First-principles data

BiO$_{6}$Sr$_{2}$Ta (Fm-3m) | PBEsol+U | CBM effective mass 0.56 m0
AuCl$_{8}$Cu$_{2}$Na (P2/m) | r2SCAN+rVV10 | CBM effective mass 15.00 m0
Al6PAs5 (C222) | HLE17 | CBM effective mass 0.37 m0
Ba2Sr2P2O (I4/mmm) | SG4 | CBM effective mass 0.21 m0
BiInS$_{3}$Sb$_{2}$Te$_{3}$ (Pm) | LDA (remark: doubtful: the gap is so narrow that the bands may be inverted) | CBM effective mass 0.17 m0
Na2SrBe2F8 (R-3m), +3.6% shear strain between [11-20] and [1-100] | r²SCAN | CBM effective mass 0.57 m0
ordered ZnSnS$_{1.5}$Se$_{0.5}$ (Cm) | N12 | CBM effective mass 0.43 m0
ordered TlI$_{0.5}$Cl$_{0.5}$ (R3m) | r2SCAN+rVV10 | CBM effective mass 0.54 m0
Cl$_{6}$CsV (C2/m) | r²SCAN (remark: doubtful) | CBM effective mass 2.54 m0
C$_{6}$In$_{3}$LuN$_{12}$ (R3) | r2SCAN+SOC | CBM effective mass 0.93 m0
Ba$_{3}$Lu$_{4}$O$_{9}$ (R32) | r²SCAN | CBM effective mass 1.40 m0
Ga2SSe2 (Cc) | HSE06 | CBM effective mass 0.20 m0